We ran rev-vdW-DF2 on Hf$_{3}$S$_{5}$Te in P3m1, No. 156 and found that its unit cell volume is 208.4 Å³ and its number of formula units Z is 1. When Fe$_{3}$Al$_{4}$N$_{5}$ in C222, No. 21 is calculated with DFT (r2SCAN), the cell volume (48 atoms) is 517.9 Å³. We ran DFT (PBE) on TlAgOF$_{2}$ in Pnma, No. 62 and found that its volume of the conventional unit cell is 313.8 Å³ and its number of atoms in the cell is 20. When ordered SnAs$_{0.25}$P$_{0.75}$ in P$\bar{3}$, No. 147 is calculated with r2SCAN+rVV10, the cell volume is 416.3 Å³ and the number of atoms in the cell is 16. When Pt$_{4}$AgZn$_{3}$ in I4/mmm, No. 139 is calculated with SevenNet-l3i5 (machine-learned potential), the cell volume is 243.2 Å³ and the number of atoms in the cell is 16. We ran AM05 on Au2AlGaS4 in I-4 and found that its volume of the unit cell (16 atoms) is 330.3 Å³. When MnRuRhGe in P4/nmm, No. 129 is calculated with DFT (r2SCAN), the unit-cell volume (Z = 2) is 108.2 Å³. We ran DFT (PBEsol) on IrPtNiSi$_{3}$ in R3m, No. 160 and found that its unit cell volume (hexagonal axes) is 264.4 Å³ and its number of formula units Z is 3. We ran DFT (PBE) on MnP-type PtGe in Pnma and found that its cell volume is 135.2 Å³, its number of atoms in the cell is 8 and its volume per atom is 16.90 Å³. When Sn$_{7}$S$_{5}$Se$_{2}$ in C2/m, No. 12 is calculated with DFT (r2SCAN), the unit cell volume (28 atoms) is 708.2 Å³ and the volume per atom is 25.29 Å³. When Sc$_{3}$Hf$_{2}$ZrRu$_{3}$Ir$_{3}$ in Imm2, No. 44 is calculated with PET-OMat-S (machine-learned potential), the conventional cell volume is 408.9 Å³ and the number of atoms in the cell is 24. When Hg$_{3}$CdTe$_{4}$ in Pc, No. 7 is calculated with BEEF-vdW, the unit cell volume is 609.5 Å³ and the number of formula units Z is 2. When Co$_{4}$HfTaSi$_{4}$ in Cmmm, No. 65 is calculated with DFT (PBE), the conventional cell volume is 260.9 Å³ and the number of atoms in the cell is 20. When TiNb$_{4}$ in C2/m, No. 12 is calculated with r2SCAN+D3(BJ)-ATM, the volume of the conventional unit cell is 176.3 Å³ and the number of atoms in the cell is 10. We ran DFT (r2SCAN) on CmCl3 in P63/m and found that its volume of the conventional unit cell is 201.4 Å³ and its number of atoms in the cell is 8. When InAl$_{2}$P$_{2}$N in Imm2, No. 44 is calculated with DFT-LDA, the unit-cell volume (Z = 2) is 212.3 Å³ and the volume per atom is 17.69 Å³. When BaAgGe in P63/mmc is calculated with DFT (r2SCAN), the volume of the conventional unit cell (6 atoms) is 173.5 Å³. We ran DFT (r2SCAN) on In$_{5}$NP$_{2}$As$_{2}$ in R3m, No. 160 and found that its unit cell volume (hexagonal axes, 30 atoms) is 739.9 Å³ and its volume per atom is 24.66 Å³. When ScAgOSe in I4$_{1}$md, No. 109 is calculated with MACE-MPA-0+D3(BJ) (machine-learned potential), the unit cell volume is 275.7 Å³ and the number of atoms in the cell is 16. When ordered AuCl$_{0.5}$I$_{0.5}$ in P3m1, No. 156 is calculated with DFT (PBEsol), the cell volume (4 atoms) is 115.5 Å³. We ran rVV10 on InGa$_{5}$Se$_{6}$ in Cm, No. 8 and found that its volume of the conventional unit cell is 633.3 Å³ and its number of formula units Z is 2. We ran DFT (PBEsol) on Ba$_{4}$GeS$_{5}$ in I4, No. 79 and found that its cell volume V is 596.3 Å³, its number of atoms in the cell is 20 and its volume per atom is 29.82 Å³. We ran r2SCAN+rVV10 on KYZnTe$_{3}$ in Cmcm, No. 63 and found that its unit cell volume (24 atoms) is 777.6 Å³ and its volume per atom is 32.40 Å³. We ran B3LYP on Cu2NiSn in Fm-3m and found that its unit-cell volume is 232.2 Å³, its number of formula units Z is 4 and its volume per atom is 14.51 Å³. We ran DFT (PBE) on CaScGeH in P$\bar{6}$m2, No. 187 and found that its cell volume V (4 atoms) is 78.12 Å³. When KScSSe in R3m, No. 160 is calculated with DFT (r2SCAN), the volume of the unit cell (hexagonal axes) is 294.9 Å³ and the number of formula units Z is 3. When AcCoO$_{3}$ in Pm$\bar{3}$m, No. 221 is calculated with DFT (r2SCAN), the cell volume V is 58.75 Å³ and the number of formula units Z is 1. We ran DFT (r2SCAN) on Ti2NiAl3 in P63/mmc and found that its unit cell volume (Z = 2) is 177.8 Å³. When Heusler Ni2HfAl in Fm-3m is calculated with optB88-vdW, the unit-cell volume (Z = 4) is 224.5 Å³ and the volume per atom is 14.03 Å³. When CO$_{2}$ (carbon dioxide) in P4$_{2}$/mnm, No. 136 is calculated with DFT-LDA, the unit cell volume is 74.05 Å³ and the number of atoms in the cell is 6. When TiP$_{3}$N$_{6}$ in P2$_{1}$, No. 4 is calculated with r2SCAN+rVV10, the volume of the conventional unit cell is 420.0 Å³ and the number of atoms in the cell is 40. When GaAl$_{5}$P$_{3}$As$_{3}$ in P3m1, No. 156 is calculated with PET-OMat-S (machine-learned potential), the cell volume V is 266.3 Å³ and the number of formula units Z is 1.